First-principles data

Ba2HfSe2S2 (I4/mmm, #139), Cr atom occupying a Hf lattice site (Cr(Hf)) by r2SCAN+rVV10 with HSE06 band edges (remark: further charges may be stable) → PL band width W(300 K) for electron capture by the 0 state 0.28 eV
ferroelectric LiNbO3 (R3c), Cu on Nb's site by r2SCAN with HSE06 band edges (remark: further charges may be stable) → photoluminescence linewidth at 300 K for recombination of a valence-band hole with the defect in charge state -3 0.58 eV
Sr3SbBO3 (P6_3/mmc, #194), Sb-on-O antisite defect (Sb(O)) by r2SCAN with HSE06 band edges → photoluminescence linewidth at 300 K for recombination of a valence-band hole with the defect in charge state -1 0.40 eV
Mg3WO6 (R-3, #148), Mg monovacancy (V(Mg)) by r2SCAN with HSE06 band edges → PL band width W(300 K) for electron capture by the -1 state 0.78 eV
PtS2 (R-3m, #166), Cl atom occupying a S lattice site (Cl(S)) by r2SCAN+rVV10 with HSE06 band edges → photoluminescence linewidth at 300 K for recombination of a valence-band hole with the defect in charge state 0 0.38 eV
Ag2Al2Se3S (C2, #5), F atom occupying a S lattice site (F(S)) by r2SCAN with HSE06 band edges → photoluminescence linewidth at 300 K for recombination of a valence-band hole with the defect in charge state -1 0.36 eV
ZrO2 (P42/nmc), interstitial Ar by r2SCAN with HSE06 band edges (remark: further charges may be stable) → photoluminescence linewidth at 300 K for recombination of a valence-band hole with the defect in charge state -1 0.46 eV
WO3 (P-42_1m, #113), S atom occupying an O lattice site (S(O)), Wyck. 4e, frac. coords [0.24, 0.74, 0.51] by r2SCAN with HSE06 band edges (remark: further charges may be stable; The perfect crystal gains by a distortion that a defect or a carrier set off in another calculation, so it is probably unstable at 0 K, and these numbers are for the undistorted form) → photoluminescence linewidth at 300 K for recombination of a valence-band hole with the defect in charge state 0 0.61 eV
pyrochlore-type Sc2Si2O7, Cl atom occupying an O lattice site (Cl(O)), Wyckoff position 48f (0.43, 0.12, 0.12) by r2SCAN with HSE06 band edges (remark: further charges may be stable) → photoluminescence linewidth at 300 K for recombination of a valence-band hole with the defect in charge state 0 0.60 eV
M-YNbO4, Y monovacancy (V(Y)) by r2SCAN with HSE06 band edges (remark: further charges may be stable) → PL band width W(300 K) for electron capture by the 0 state 0.82 eV
Bi2Si2O7 (C2/m, #12), P atom occupying a Si lattice site (P(Si)) by r2SCAN with HSE06 band edges (remark: further charges may be stable) → photoluminescence linewidth at 300 K for recombination of a valence-band hole with the defect in charge state 0 0.77 eV
SrCa8As6 (R-3, #148), interstitial As (As(i)) by r2SCAN+rVV10 with HSE06 band edges → PL band width W(300 K) for electron capture by the 0 state 0.30 eV
AgInW2O8 (P2/c, #13), Ag monovacancy (V(Ag)) by r2SCAN with HSE06 band edges (remark: further charges may be stable) → PL band width W(300 K) for electron capture by the 0 state 0.48 eV
zinc blende AlP, Co atom occupying an Al lattice site (Co(Al)) by hybrid DFT (HSE06) → PL band width W(300 K) for electron capture by the 0 state 0.25 eV
CaGeO3 garnet, N atom occupying an O lattice site (N(O)), Wyckoff position 16f (0.14, 0.47, 0.56) by r2SCAN with HSE06 band edges (remark: further charges may be stable) → PL band width W(300 K) for electron capture by the 0 state 0.69 eV
theta-Al2O3, Mg atom occupying an Al lattice site (Mg(Al)), Wyckoff site 4i, x = 0.34, y = 0, z = 0.18 by hybrid DFT (HSE06) (remark: further charges may be stable) → PL band width W(300 K) for electron capture by the 0 state 0.78 eV